Simulation summary

Q: What does SevenNet-l3i5 (machine-learned potential) give for elpasolite Rb₂NaCoF₆?
A: The cell volume is 606.3 Å³ and the number of atoms in the cell is 40.

Q: What does PET-MAD-S 1.6 (machine-learned potential) give for Pt₂AuTe₃ (space group P3̄m1)?
A: The cell volume (Z = 2) is 284.6 Å³.